DFT results

When WMoTeSe3 (space group P3m1) is calculated with r²SCAN+rVV10, the ⟨q_Bader⟩(W) is 1.19 e, the ⟨q_Bader⟩(Mo) is 0.84 e, the ⟨q_Bader⟩(Te) is -0.29 e and the ⟨q_Bader⟩(Se) is -0.58 e.

When LaCoSiN (space group P4/nmm) is calculated with phonons alone in r²SCAN, at 300 K, the conduction-electron mean free path at room temperature calculated with r2SCAN plus any correction for spin-orbit interaction is 5.7 nm and the phonon contribution to the electrical resistivity at room temperature is 36.54 μΩ·cm.

When the Ti-Pd-Zn compound TiPd2Zn (space group Pmmn) is calculated with r2SCAN (remark: metallic, and in good metals electrons carry most of the heat), the ratio of bulk to shear moduli (K/G) is 3.17, the longitudinal speed of sound is 5.11 km s⁻¹, the S-wave velocity V_S is 2.41 km s⁻¹, the average elastic wave velocity v_m is 2.71 km s⁻¹, the Debye temperature is 330 K and the minimum phonon thermal conductivity is 0.92 W/m-K.

When CaGeSi (space group P2/m) is calculated with r2SCAN, the Ca 3d projected DOS at the Fermi level (states/eV per Ca atom) is 0.26, the Ge 4s projected DOS at the Fermi level (states/eV per Ge atom) is 0.024, the Ge 4p projected DOS at the Fermi level (states/eV per Ge atom) is 0.081 and the Si 3p projected DOS at the Fermi level (states/eV per Si atom) is 0.065.